Simulation summary

crystal; symmetry; theory; result
CoTa7; Pm-3, cubic; MACE-MPA-0 (machine-learned potential); "cell volume V 138.5 Å³; number of formula units Z 1; volume per atom 17.31 Å³"
WSe3; Pm-3m, cubic; DFT-PBEsol; unit cell volume (4 atoms) 116.6 Å³
SnGeO4; I4_1md, tetragonal; hybrid DFT (HSE06); "unit cell volume 255.9 Å³; number of formula units Z 4; volume per atom 10.66 Å³"
Al2In3P2As3; R3m, rhombohedral; DFT-PBEsol; "volume of the unit cell (hexagonal axes) 745.4 Å³; number of formula units Z 3; volume per atom 24.85 Å³"